Computed values

1. Ba$_{4}$Mn$_{4}$Sn$_{3}$Ge [I4mm, tetragonal]: HSEsol (remark: not the ground state) magnetic moment per formula unit 19.54 μB
2. Sc$_{4}$RuCd$_{5}$ [P4/m, tetragonal]: r²SCAN net magnetic moment 0.00 μB per formula unit
3. monoclinic Cr$_{3}$Te$_{4}$: GGA-PBE total magnetic moment per formula unit 10.00 μB
4. PtAu$_{7}$In$_{2}$ [Pm, monoclinic]: r²SCAN magnetic moment per formula unit 0.00 μB
5. GaSnTaS5 [P21/c]: r2SCAN+rVV10 total magnetization 0.00 μB per formula unit
6. TiCuHg$_{2}$ [I$\bar{4}$m2, tetragonal]: r²SCAN net magnetic moment 0.00 μB per formula unit
7. Mn$_{5}$Ga [Cmmm, orthorhombic]: DFT-LDA (remark: other calculations of this phase find no net moment) magnetic moment per formula unit 3.15 μB
8. CeMn₂SiN [No. 63]: r²SCAN magnetic moment 0.00 μB/formula unit
9. AlRuO$_{4}$ [C2/m, monoclinic]: r2SCAN+rVV10 net magnetic moment 0.00 μB/formula unit
10. NaInS$_{2}$ [Cm, monoclinic]: r2SCAN+rVV10 net moment m per formula unit 0.00 μB
11. Nb$_{3}$Te$_{5}$ [C2/m, monoclinic]: r2SCAN+rVV10 net magnetic moment 0.00 μB per formula unit
12. Na2FeS2 [Ibam]: GGA-PBE total spin moment per formula unit 0.00 μB